First-principles data

PBEsol+DMFT run on RhCuCo4Ti2 (space group P4/mmm), at a pressure of 10 GPa (remark: doubtful: the k-mesh, or the interpolation on it, may be too coarse) finished: γ = 29.960 mJ/(mol K²)
PBEsol+DMFT run on Ti2NbWN2 (space group P4mm) finished: γ = 16.122 mJ/(mol K²)
PBEsol+DMFT run on Pt4NiAl5 (space group Cmmm) finished: γ = 8.80 mJ/(mol K²)
PBEsol+DMFT run on MoTiN (space group Imma) finished: γ = 5.016 mJ/(mol K²)